With r²SCAN, we obtain for Na2LaNpO6 in P21/c a La 5d electron count per atom (filled states) of 1.1, an occupied La 5d band center relative to the valence band maximum of -2.33 eV, a La 4f electron count per atom (filled states) of 0.2, an occupied La 4f band center relative to the valence band maximum of -1.29 eV, a Np 6d electron count per atom (filled states) of 1.8 and an occupied Np 6d band center relative to the valence band maximum of -3.05 eV. Calculations on Sc₃CoSn₃ in C2/m, No. 12 with r²SCAN yield a Sc 3d electron count per atom (filled states) of 1.9, a centre of gravity of the occupied Sc 3d states with respect to the Fermi energy of -1.64 eV, a Co 3d electron count per atom (filled states) of 7.9, a centre of gravity of the occupied Co 3d states with respect to the Fermi energy of -1.77 eV, a Sn 5s electron count per atom (filled states) of 1.4 and a centre of gravity of the occupied Sn 5s states with respect to the Fermi energy of -7.83 eV.